Simulation summary

Within r2SCAN meta-GGA, Na8Si7O18 [R-3m] is found to have a volume per atom of 11.1 Å3/atom.
Within HSE06 hybrid DFT, LuHgSn2 [P4/nmm] is found to have a computed band gap of 0.00 eV.
the SrS2 (001)/SrSe (100) interface was studied in r2SCAN+rVV10, where its work per unit area to separate the interface into two free surfaces equals 0.465 J m⁻², its shortest film–substrate distance equals 3.10 Å and its interface dipole equals 0.291 eV.
Within r2SCAN meta-GGA, Cd2NaRb3F9 [P-3m1] is found to have a ρλ product along the least favorable axis of 294 ×10⁻¹⁶ Ω m² and a spin polarization P of the electric current of -100 %.
Within r2SCAN+U+rVV10, CuTeBrCl4 [C2] is found to have an elastic shear modulus of 11 GPa and a Young's modulus of 28 GPa.
Within r2SCAN+rVV10, Pu2TeCl2 [R-3m] is found to have an E_exf per unit area of 14.3 meV Å⁻², an E_exfoliation of 45 meV per atom, an interlayer binding energy for an energetically more favourable stacking of 18.5 meV Å⁻², a Φ_monolayer of 3.42 eV and an out-of-plane distance between a layer's outermost nuclei of 6.77 Å.
AlGeSe3 [P-31m] was studied in r2SCAN+D4, where its B_0 equals 34 GPa.
PtBaS2 [Cmcm] was studied in r2SCAN+rVV10, where its elastic tensor component C44 equals 12.9 GPa, its elastic tensor component C55 equals 4.2 GPa and its elastic tensor component C66 equals 31.5 GPa.